GGA-PBEsol predicts that Ni₉InSn₂ [P4/mmm, #123] has a conventional cell volume of 149.3 Å³ and a number of atoms in the cell of 12.